Simulation summary

PBE predicts that AlInGaB3N3P3 (P3) has a unit cell volume (12 atoms) of 150.4 Å³. GFN1-xTB (tight binding) gives In2Ga2AlN5 (indium gallium aluminum nitride) (C2221) a unit cell volume of 574.3 Å³ and a number of formula units Z of 4. r2SCAN gives intermetallic Zr2TiRh5 (Pbam) a unit cell volume (Z = 2) of 250.7 Å³. Stillinger-Weber (force field) gives Cd3Zn2S3Se2 (Imm2) a unit cell volume of 476.3 Å³ and a number of atoms in the cell of 20. r2SCAN gives HfTi2CdC2 (P63/mmc) a unit cell volume of 171.4 Å³ and a number of formula units Z of 2. PBE gives intermetallic LaSn2Pb (P4/mmm) a unit cell volume (Z = 1) of 115.6 Å³. MACE-MPA-0 (machine-learned potential) predicts that columbite-type stannic oxide has a unit cell volume of 147.4 Å³ and a number of atoms in the cell of 12. GFN1-xTB (tight binding) gives CuPt-ordered Ga2PAs (R3m) a unit cell volume (hexagonal axes) of 277.9 Å³ and a number of formula units Z of 3. RPBE gives cubic mercury(II) fluoride a unit cell volume (Z = 4) of 189.2 Å³. r2SCAN predicts that Ag3(SO4)F (P-43m) has a unit cell volume of 124.6 Å³ and a number of atoms in the cell of 9. PBEsol predicts that intermetallic Nb3MoCo2 (Fmm2) has a unit cell volume (24 atoms) of 352.5 Å³. PBE gives RuCoSi4 (P4/mmm) a unit cell volume (6 atoms) of 83.55 Å³. r2SCAN+rVV10 predicts that RbNpCl2F6 (Immm) has a unit cell volume of 478.2 Å³, a number of formula units Z of 2 and a volume per atom of 23.91 Å³. r2SCAN gives K2Ti4O9 (C2/m) a unit cell volume of 797.6 Å³ and a number of formula units Z of 4. rev-vdW-DF2 predicts that Pb2SSe (P4mm) has a unit cell volume of 112.0 Å³ and a number of formula units Z of 1. r2SCAN gives intermetallic RhIn6 (Pmn21) a unit cell volume of 338.7 Å³ and a number of atoms in the cell of 14. PBE predicts that HfTiSi2 (Pmn21) has a unit cell volume (8 atoms) of 128.4 Å³ and a volume per atom of 16.05 Å³. r2SCAN predicts that intermetallic TiNiRhCu (Pmmm) has a unit cell volume (Z = 1) of 50.40 Å³. r2SCAN+rVV10 predicts that Mn6AlGe (manganese aluminum germanide) (C2/m) has a unit cell volume of 206.7 Å³ and a number of formula units Z of 2. r2SCAN gives intermetallic YZn11 (Pm-3m) a unit cell volume (36 atoms) of 559.4 Å³ and a volume per atom of 15.54 Å³. PBEsol predicts that intermetallic TiRhZn (P4mm) has a unit cell volume (6 atoms) of 85.51 Å³. HISS gives Ba5Mg (Cmmm) a unit cell volume of 697.7 Å³, a number of atoms in the cell of 12 and a volume per atom of 58.14 Å³. PBEsol predicts that NbTiN2 (P-6m2) has a unit cell volume of 40.39 Å³ and a number of formula units Z of 1. r2SCAN predicts that intermetallic IrRu3 (P63/mmc) has a unit cell volume (8 atoms) of 109.7 Å³ and a volume per atom of 13.72 Å³.